Pd2Sr2Ge [C2/c] was studied in r²SCAN, where its interband ε2 (0.5 eV) equals 50, its interband ε2 (0.75 eV) equals 25, its interband ε2 (1 eV) equals 23, its interband ε2 (1.25 eV) equals 22, its interband ε2 (1.5 eV) equals 17 and its interband ε2 (2 eV) equals 14.
CuNi3Ge [Cmcm] was studied in r²SCAN, where its interband ε2 (0.5 eV) equals 69, its interband ε2 (0.75 eV) equals 41, its interband ε2 (1 eV) equals 30, its interband ε2 (1.25 eV) equals 25, its interband ε2 (1.5 eV) equals 21 and its interband ε2 (2 eV) equals 16.